Ti6PtAu [Pm-3]; r2SCAN+DMFT at 600 K with a fixed double counting; magnetic ions' share of the states at the poorer edge of the gap by DMFT, taken as 0 if there is no gap or a wide band sets it: 0.00 %
Heusler Co2MnGa [Fm-3m], u: 3.0, double counting: fixed, bands: pbesol, kelvin: 600; PBEsol+DMFT at 600 K with U = 3 eV and a fixed double counting; magnetic ions' share of the states at the poorer edge of the gap by DMFT, taken as 0 if there is no gap or a wide band sets it: 0.00 %
Co3Ni3C [P31m], double counting: fixed, bands: pbesol, kelvin: 600; PBEsol+DMFT at 600 K with a fixed double counting; magnetic ions' share of the states at the poorer edge of the gap by DMFT, taken as 0 if there is no gap or a wide band sets it: 0.00 %
Ti5Te6 [C2/c], double counting: fixed, bands: r2scan, kelvin: 600; r2SCAN+DMFT at 600 K with a fixed double counting; magnetic ions' share of the states at the poorer edge of the gap by DMFT, taken as 0 if there is no gap or a wide band sets it: 0.00 %
CaV4O9 [P4/n]; PBEsol+DMFT at 600 K; magnetic ions' share of the states at the poorer edge of the gap by DMFT, taken as 0 if there is no gap or a wide band sets it: 81 %
olivine-type MgCoSiO4, double counting: following, bands: pbesol, kelvin: 600; PBEsol+DMFT at 600 K; magnetic ions' share of the states at the poorer edge of the gap by DMFT, taken as 0 if there is no gap or a wide band sets it: 0.00 %
ordered Zr0.5Ti0.5CrGe [I4mm]; PBEsol+DMFT at 600 K with a fixed double counting; magnetic ions' share of the states at the poorer edge of the gap by DMFT, taken as 0 if there is no gap or a wide band sets it: 0.00 %
Co4NiRh [P-6], double counting: fixed, bands: r2scan, kelvin: 600; r2SCAN+DMFT at 600 K with a fixed double counting; magnetic ions' share of the states at the poorer edge of the gap by DMFT, taken as 0 if there is no gap or a wide band sets it: 0.00 %
Ba10Mo10O29 [P4/m], double counting: following, bands: r2scan, kelvin: 600; r2SCAN+DMFT at 600 K; magnetic ions' share of the states at the poorer edge of the gap by DMFT, taken as 0 if there is no gap or a wide band sets it: 0.00 %
TaNb4Mn4P4 [I4/m], double counting: fixed, bands: pbesol, kelvin: 600; PBEsol+DMFT at 600 K with a fixed double counting; magnetic ions' share of the states at the poorer edge of the gap by DMFT, taken as 0 if there is no gap or a wide band sets it: 0.00 %
W2CoB2 [Immm]; PBEsol+DMFT at 600 K with a fixed double counting; magnetic ions' share of the states at the poorer edge of the gap by DMFT, taken as 0 if there is no gap or a wide band sets it: 0.00 %
Ni7Zn [Fm-3m], double counting: fixed, kelvin: 600; PBEsol+DMFT at 600 K with a fixed double counting; magnetic ions' share of the states at the poorer edge of the gap by DMFT, taken as 0 if there is no gap or a wide band sets it: 0.00 %
VNiPt2 [I4/mmm], double counting: fixed, kelvin: 600; PBEsol+DMFT at 600 K with a fixed double counting; magnetic ions' share of the states at the poorer edge of the gap by DMFT, taken as 0 if there is no gap or a wide band sets it: 0.00 %
MoCrB4 [R-3m], j: 0.6, double counting: fixed, bands: r2scan, kelvin: 600; r2SCAN+DMFT at 600 K with J = 0.6 eV and a fixed double counting; magnetic ions' share of the states at the poorer edge of the gap by DMFT, taken as 0 if there is no gap or a wide band sets it: 0.00 %
NiPd4Se [Cmmm], double counting: fixed, bands: pbesol, kelvin: 600; PBEsol+DMFT at 600 K with a fixed double counting; magnetic ions' share of the states at the poorer edge of the gap by DMFT, taken as 0 if there is no gap or a wide band sets it: 0.00 %
dimanganese arsenide [P4/nmm]; PBEsol+DMFT at 600 K with a fixed double counting; magnetic ions' share of the states at the poorer edge of the gap by DMFT, taken as 0 if there is no gap or a wide band sets it: 0.00 %
HfVGe [I4/mmm]; PBEsol+DMFT at 600 K with a fixed double counting; magnetic ions' share of the states at the poorer edge of the gap by DMFT, taken as 0 if there is no gap or a wide band sets it: 0.00 %
L21 Fe2TiGa, double counting: fixed, kelvin: 600; PBEsol+DMFT at 600 K with a fixed double counting; magnetic ions' share of the states at the poorer edge of the gap by DMFT, taken as 0 if there is no gap or a wide band sets it: 0.00 %
Ti3NbAl2 [P-3m1]; r2SCAN+DMFT at 600 K with a fixed double counting; magnetic ions' share of the states at the poorer edge of the gap by DMFT, taken as 0 if there is no gap or a wide band sets it: 0.00 %
Sr7V8O24 [Pm-3m], double counting: following, bands: pbesol, kelvin: 600; PBEsol+DMFT at 600 K; magnetic ions' share of the states at the poorer edge of the gap by DMFT, taken as 0 if there is no gap or a wide band sets it: 0.00 %; quasiparticle weight by DMFT: 0.69
MgNb3Fe2Co2Al16 [P4/mmm], double counting: fixed, bands: pbesol, kelvin: 600; PBEsol+DMFT at 600 K with a fixed double counting; magnetic ions' share of the states at the poorer edge of the gap by DMFT, taken as 0 if there is no gap or a wide band sets it: 0.00 %